Computed values

DFT-LDA predicts that Hf2Ni3Bi3 (space group Imm2) has a unit cell volume (Z = 2) of 329.0 Å³.
r2SCAN meta-GGA gives Bi₂CuNi (space group P-3m1) a unit cell volume (Z = 1) of 81.16 Å³.
r2SCAN meta-GGA gives CoFeP₂ (space group P2₁/c) a unit cell volume (16 atoms) of 178.7 Å³.
HSE06 hybrid DFT gives NbTaO₅ (space group Pnma) a unit cell volume of 496.7 Å³ and a number of formula units Z of 4.
DFT-LDA gives Sn4S2SeTe (space group Pmmm) a unit cell volume (8 atoms) of 205.6 Å³.
r2SCAN meta-GGA gives HgMn₃S₂Se₂ (space group R3m) (remark: not the ground state) a unit cell volume (hexagonal axes, Z = 3) of 599.2 Å³.
DFT (PBEsol) predicts that BaSrMgH6 (space group P3m1) has a unit cell volume of 113.8 Å³ and a number of atoms in the cell of 9.
r2SCAN meta-GGA gives Zn₄Cu₂Mg (space group R-3m) a unit cell volume (hexagonal axes) of 290.4 Å³ and a number of formula units Z of 3.
DFT (PBEsol) gives MoV₂ScMgN₅ (space group P6₃mc) a unit cell volume (Z = 2) of 187.6 Å³.
DFT (PBE) predicts that AuCoGe₂ (space group Pmn2₁) has a unit cell volume (8 atoms) of 128.4 Å³.
HSE06 hybrid DFT gives BaNb7O9 (space group P4/mmm) a unit cell volume (17 atoms) of 216.7 Å³ and a volume per atom of 12.75 Å³.
HSE06 hybrid DFT gives MgGeAs2 (space group I-42d) a unit cell volume (16 atoms) of 395.5 Å³.
PET-OMAD-S (machine-learned potential) gives AgCuTl2S4 (space group I-4) a unit cell volume of 373.0 Å³, a number of formula units Z of 2 and a volume per atom of 23.31 Å³.
r2SCAN meta-GGA predicts that MgLi₂SiS₄ (space group Pmn2₁) has a unit cell volume (16 atoms) of 322.4 Å³.
HSE06 hybrid DFT gives HgCu₂GeTe₃S (space group Cm) a unit cell volume (Z = 2) of 423.4 Å³ and a volume per atom of 26.46 Å³.
DFT (PBEsol) gives ZnPt4Ni2Pd2 (space group Imm2) a unit cell volume of 246.9 Å³ and a number of formula units Z of 2.